We ran DFT-r2SCAN on Sc3CoRu3In [R-3m] and found that its formation energy is -0.4 eV per atom.